DFT results

HSE06 run on trigonal ZrIn2S5 (P-3m1) finished: complexity factor of the electrons in HSE06 = 8.8, electron mass in HSE06, in the lightest direction = 0.30 mₑ, least vertical distance from the electrons' band to the next, near its edge, in HSE06 = 0.56 eV, assured complexity factor of the electrons in HSE06 = 8.8, assured density-of-states mass of the electrons in HSE06 = 1.89 mₑ, least vertical distance from the electrons' band to the next, near its edge, in HSE06, up to 5 eV = 0.56 eV